DFT results

r²SCANh gives OsSbTe [P21/c] a total spin moment of 0.00 μB/formula unit.
SCAN+rVV10 gives Cl6Cs2Pu [P-3m1] a total spin moment of 4.00 μB/formula unit.
DFT (r2SCAN) gives Al3Gd2Si4 [Cmce] (remark: the magnetic order is undecided) a total spin moment of 14.2 μB/formula unit.
DFT (r2SCAN) gives BiErGeO5 [Pbca] (remark: 4f moments left out) a total spin moment of 0.00 μB/formula unit.